1. Ba3Ca2As3 (space group P6_3/mcm, hexagonal): r2SCAN+rVV10 average volume per atom 32 Å^3/atom
2. lithium tetrathioantimonate (space group I-42m, tetragonal): vdW-DF3-opt1 average volume per atom 21 Å^3/atom
3. TaNiCu2 (space group Pmmn, orthorhombic): DFT (r2SCAN) average volume per atom 13 Å^3/atom
4. RbPdTl (space group P2_1/m, monoclinic): DFT (r2SCAN) average volume per atom 33 Å^3/atom